GGA-PBE run on orthorhombic Al2VScSb2 in F222, orthorhombic finished: volume of the conventional unit cell (Z = 4) = 462.2 Å³, volume per atom = 19.26 Å³
HSE run on Rh2AlSi2 in C2/m finished: volume of the conventional unit cell = 142.2 Å³, number of atoms in the cell = 10
r²SCAN run on orthorhombic Ta2Ti3Zr3N2 in Fmmm, orthorhombic finished: volume of the conventional unit cell = 650.1 Å³, number of formula units Z = 4
r²SCAN run on orthorhombic Au9Pd4Mg11 in Cmmm, orthorhombic finished: volume of the conventional unit cell = 822.2 Å³, number of atoms in the cell = 48
r²SCAN run on orthorhombic CrMo3C3 in Pca21, orthorhombic finished: volume of the conventional unit cell = 299.0 Å³, number of formula units Z = 4
HSE run on K2CdSnTe2Se2 in Fmm2 finished: volume of the conventional unit cell (32 atoms) = 1050 Å³, volume per atom = 32.80 Å³
GGA-PBEsol run on Mg3Zn2CdS3Se3 in Cm finished: volume of the conventional unit cell (Z = 2) = 571.1 Å³
GGA-PBEsol run on trigonal WTiN2 in P3m1, trigonal finished: volume of the conventional unit cell (Z = 2) = 93.84 Å³
r²SCAN run on triclinic TcIn14MgO24 in P1, triclinic finished: volume of the conventional unit cell (40 atoms) = 514.4 Å³, volume per atom = 12.86 Å³
MACE-MPA-0 (machine-learned potential) run on orthorhombic Zn3Mg2O5 in Imm2, orthorhombic finished: volume of the conventional unit cell = 245.9 Å³, number of formula units Z = 2
LAK run on tetragonal ZnPb4S5 in I4, tetragonal (remark: doubtful: the cell isn't fully relaxed) finished: volume of the conventional unit cell (20 atoms) = 531.4 Å³, volume per atom = 26.57 Å³
r2SCAN+rVV10 run on orthorhombic chlorine in Cmce, orthorhombic finished: volume of the conventional unit cell (8 atoms) = 204.4 Å³
GGA-PBEsol run on β-GaInO3 finished: volume of the conventional unit cell (Z = 4) = 235.2 Å³
HSE06+D3 run on Ag2GeTe2S in Cmc21 finished: volume of the conventional unit cell = 637.0 Å³, number of atoms in the cell = 24
r²SCAN run on trigonal Sn2Hf4CN in P-3m1, trigonal finished: volume of the conventional unit cell (Z = 1) = 135.6 Å³, volume per atom = 16.95 Å³
BEEF-vdW run on Sc3GaO in Pmmm finished: volume of the conventional unit cell = 85.66 Å³, number of atoms in the cell = 5, volume per atom = 17.13 Å³
GGA-PBEsol run on rhombohedral In2Mg3 in R-3m, rhombohedral finished: volume of the conventional unit cell (hexagonal axes, 15 atoms) = 346.1 Å³, volume per atom = 23.07 Å³
HSE run on tetragonal NiK2O2 in I4/mmm, tetragonal finished: volume of the conventional unit cell = 202.0 Å³, number of atoms in the cell = 10, volume per atom = 20.20 Å³
r²SCAN run on hexagonal Hg2Ta3Sc2C4 in P63/mmc, hexagonal finished: volume of the conventional unit cell = 310.6 Å³, number of atoms in the cell = 22
r2SCAN+rVV10 run on Y4FeI4 in Ibam finished: volume of the conventional unit cell (36 atoms) = 1260 Å³
r²SCAN run on Re2FeCoSi2 in Ama2 finished: volume of the conventional unit cell = 278.6 Å³, number of formula units Z = 4, volume per atom = 11.61 Å³
GGA-PBEsol run on cubic Ba4SO3 in Pm-3m, cubic finished: volume of the conventional unit cell = 192.1 Å³, number of formula units Z = 1
LDA run on orthorhombic Zn2CdMgSe4 in Pmm2, orthorhombic finished: volume of the conventional unit cell = 193.3 Å³, number of formula units Z = 1, volume per atom = 24.16 Å³
MS-B86bl run on tetragonal ZnNiBaAs2 in I-4m2, tetragonal finished: volume of the conventional unit cell (10 atoms) = 212.5 Å³, volume per atom = 21.25 Å³